First-principles data

Crystal	Space group	Theory	Result	measured
zinc sulfide (ZnS)	R3m, No. 160	r2SCAN+rVV10	shear elastic modulus 35 GPa; Young's modulus E 93 GPa	ZnS (F-43m): Young's modulus 74 GPa (polycrystal, CVD, treated at high temperature and pressure); ZnS (phase not stated): shear modulus 31 GPa (polycrystal, 298 K)
HfTa2B4	Immm	r2SCAN meta-GGA	shear elastic modulus 237 GPa; Young's modulus E 556 GPa	-
PdSrBN	P4/nmm, No. 129	r2SCAN meta-GGA	shear elastic modulus 57 GPa; Young's modulus E 146 GPa	-
Ni7Pd3	C2/m	r2SCAN meta-GGA	shear elastic modulus 80 GPa	-
sodium indium fluoride (Na2InF5)	Cmcm, No. 63	r2SCAN meta-GGA	shear elastic modulus 13.8 GPa; Young's modulus E 37.3 GPa; Poisson's ratio σ 0.35; theoretical density 3.30 g/cc; K 39.1 GPa; universal anisotropy 3.4	-
lanthanum nickel telluride (La2Ni2Te)	P-6m2, No. 187	r2SCAN+rVV10	shear elastic modulus 16.8 GPa; Young's modulus E 46.7 GPa; Poisson's ratio σ 0.39; theoretical density 6.97 g/cc; K 73.2 GPa; universal anisotropy 1.1	-
Sc3ZnGa	Cmcm	r2SCAN meta-GGA	shear elastic modulus 47.5 GPa; Young's modulus E 118 GPa; Poisson's ratio σ 0.24; theoretical density 4.52 g/cc; K 76.3 GPa; universal anisotropy 1.5	-
Sr-Au-Al compound Sr2AuAl3	Fmmm, No. 69	r2SCAN meta-GGA	shear elastic modulus 23.9 GPa; Young's modulus E 60.6 GPa; Poisson's ratio σ 0.27; theoretical density 4.70 g/cc; K 36.6 GPa; universal anisotropy 2.2	-
Cu2BaSiSe4	P3221, No. 154	r2SCAN meta-GGA	shear elastic modulus 28.8 GPa; Young's modulus E 73.2 GPa; Poisson's ratio σ 0.27; theoretical density 5.21 g/cc; K 53.5 GPa; universal anisotropy 0.00	Cu2BaSiSe4 (trigonal): density 5.281 g/cm³ (single crystal, calculated from X-ray cell)
ordered MoTe0.5Se1.5	P-6m2, No. 187	r2SCAN+rVV10	shear elastic modulus 33.6 GPa; Young's modulus E 81.6 GPa; Poisson's ratio σ 0.21; theoretical density 7.06 g/cc; K 37.4 GPa; universal anisotropy 3.4	-
titanium nickel arsenide (TiNiAs)	Pnma, No. 62	r2SCAN meta-GGA	shear elastic modulus 72 GPa; Young's modulus E 190 GPa	-
AgMgGaSe3	I-42d	r2SCAN+rVV10	shear elastic modulus 17 GPa; Young's modulus E 47 GPa	-
nickel rhodium palladium germanide (Ni2RhPdGe2)	P4mm, No. 99	r2SCAN meta-GGA	shear elastic modulus 62.5 GPa; Young's modulus E 169 GPa; Poisson's ratio σ 0.36; theoretical density 9.92 g/cc; K 195 GPa; universal anisotropy 0.93	-
A15 Mo3Si	-	r2SCAN meta-GGA	shear elastic modulus 141 GPa; Young's modulus E 360 GPa	Young's modulus 304.11 GPa
barium zirconium titanium oxide (Ba4ZrTi3O12)	R-3m, No. 166	r2SCAN meta-GGA	shear elastic modulus 60.6 GPa; Young's modulus E 159 GPa; Poisson's ratio σ 0.31; theoretical density 5.74 g/cc; K 137 GPa; universal anisotropy 0.82	-
Sc2ZnIn5	Amm2	r2SCAN meta-GGA	shear elastic modulus 26.9 GPa; Young's modulus E 71.4 GPa; Poisson's ratio σ 0.33; theoretical density 6.99 g/cc; K 68.2 GPa; universal anisotropy 0.16	-